fergusonite LuNbO4 by r2SCAN meta-GGA => optical dielectric constant calculated with r2SCAN 4.61
BeSO4 [I-4] by r2SCAN meta-GGA => optical dielectric constant calculated with r2SCAN 2.34
BeSiO3 [P4_122] by r2SCAN meta-GGA => optical dielectric constant calculated with r2SCAN 2.37
SbCl3 [Pnma] by r2SCAN meta-GGA => optical dielectric constant calculated with r2SCAN 3.67
NaCaLuF6 [P3] by r2SCAN meta-GGA => optical dielectric constant calculated with r2SCAN 2.30
beta-K2CO3 by r2SCAN meta-GGA => optical dielectric constant calculated with r2SCAN 2.25
Te2S7 [C2] by r2SCAN meta-GGA => optical dielectric constant calculated with r2SCAN 6.77
Cs2BaSnTe4 [I-42m] by r2SCAN meta-GGA => optical dielectric constant calculated with r2SCAN 5.64